Q: What does r2SCAN+SOC give for As1 P1 Sr4 (space group #63)?
A: The formation energy per atom is -1.00 eV per atom.

Q: What does r2SCAN meta-GGA give for BaTb2ZnO5 (space group Pnma) (at 600 K)?
A: The a-axis lattice thermal conductivity of a single 100 nm grain is 1.6 W/m·K, the single-grain lattice thermal conductivity κl (b axis, 100 nm grain) is 2.1 W/m·K and the c-axis lattice thermal conductivity of a single 100 nm grain is 1.6 W/m·K.

Q: What does r2SCAN+rVV10 shifted to the HSE06 gap give for Bi4GeS7 (space group Cm)?
A: The n(0) is 3.71, the high-frequency dielectric constant is 13.8, the refractive index at a wavelength of 589 nm is 4.66, the birefringence Δn at long wavelengths is 0.507, the birefringence at a wavelength of 589 nm is 1.011 and the direct absorption edge (α = 1 μm⁻¹) is 1.60 eV.

Task: estimate the r2SCAN meta-GGA result for Cl3 Eu3 Li1 O4 Si1 (space group #53).
Answer: elastic modulus c11 75.2 GPa, elastic modulus c12 31.9 GPa, elastic modulus c13 32.4 GPa, elastic modulus c22 108 GPa, elastic modulus c23 29.7 GPa and elastic modulus c33 74.1 GPa

Q: What does GW (G0W0 from r2SCAN) give for Cd4 Mg1 Se5 (space group #82)?
A: The theoretical minimum direct band gap is 2.25 eV, the quasiparticle renormalization factor Z at the VBM is 0.78, the quasiparticle renormalization factor Z at the CBM is 0.81, the bandgap calculated with spin–orbit coupling (SOC) is 2.13 eV and the theoretical smallest same-k valence-to-conduction gap with SOC is 2.13 eV.

Task: estimate the r2SCAN meta-GGA result for 6H-SiC(000-1) covered by LaIr5.
Answer: interface energy E_int -0.42 J/m²

Task: estimate the r2SCAN+rVV10 result for Au1 F2 Sb1 (space group #5).
Answer: calculated density 8.52 g/cm³, signed distance to the hull of all other phases (positive above) 37 meV atom⁻¹, cohesive energy Ec 3.74 eV per atom and DOS at the Fermi level 0.12 per eV per atom

Task: estimate the r2SCAN+rVV10 result for a tetragonal YSi2(103)/tetragonal AgGaSe2(101) junction.
Answer: shortest interatomic distance across the interface 2.37 Å and interface dipole Δ -0.469 eV

Task: estimate the DFT-LDA result for Ag1 In1 Mn1 Zn1 (space group #99) (-2.25% uniaxial strain along [110]).
Answer: density of states within about 0.2 eV of the Fermi energy 0.516 states/eV per atom, average Fermi velocity 4.631 10⁵ m/s, spin polarization near the Fermi level -42.93 % and largest single-site spin moment (m_max) 3.531 μB

Task: estimate the r2SCAN+rVV10 result for B3 Br1 H12 Na4 (space group #13).
Answer: bulk modulus B 24 GPa

Q: What does r2SCAN meta-GGA give for ZrNi2Ge3 (space group I4/mmm)?
A: The theoretical electronic band gap is 0.00 eV.

Q: What does r2SCAN meta-GGA give for the (01-15) facet of Fe2 Ga1 Rh2 (space group #166) (slab: large)?
A: The DFT-r2SCAN adsorption energy of atomic oxygen is -0.504 eV.